Simulation summary

W2Tb2Si2C (C2/m) / r2SCAN meta-GGA / cell volume 246.7 Å³ / number of atoms in the cell 14
Zn14Co3Y2 (R-3m) / DFT (PBE) / cell volume (hexagonal axes) 867.0 Å³ / number of atoms in the cell 57 / volume per atom 15.21 Å³
W2NbTaSe6S2 (Pm) / PBE+D3(BJ) / cell volume 238.9 Å³ / number of formula units Z 1
ScCaB4 (P6/mmm) / BEEF-vdW / cell volume 66.31 Å³ / number of formula units Z 1 / volume per atom 11.05 Å³
Al3PtTi2 (Cmmm) / PET-OMAD-S (machine-learned potential) / cell volume (Z = 2) 181.4 Å³ / volume per atom 15.12 Å³
In3GaN2As2 (P3m1) / PET-MAD-S 1.6 (machine-learned potential) / cell volume 160.8 Å³ / number of atoms in the cell 8
PdSnAs (P21/c) / r2SCAN+rVV10 / cell volume (Z = 4) 242.3 Å³ / volume per atom 20.19 Å³
Bi2LiAsTe2 (P-3m1) / r2SCAN+rVV10 / cell volume (Z = 1) 168.9 Å³
CsIF (R-3m) / r2SCAN+rVV10 / cell volume (hexagonal axes) 705.6 Å³ / number of formula units Z 6
Hf2ZrC2Si (P3m1) / PET-OMat-S (machine-learned potential) / cell volume 89.13 Å³ / number of formula units Z 1
In3S2 (R-3m) / r2SCAN+rVV10 / cell volume (hexagonal axes) 364.6 Å³ / number of formula units Z 3
Al5BNP3As2 (Pm) / r2SCAN meta-GGA / cell volume (Z = 1) 212.3 Å³